compound; space group; functional; conventional cell volume [Å³]; number of formula units Z; volume per atom [Å³]
triclinic Br5 Cl3 Hf1 Ti1; P1; PBE+D3(BJ); 291.6; 1; 29.16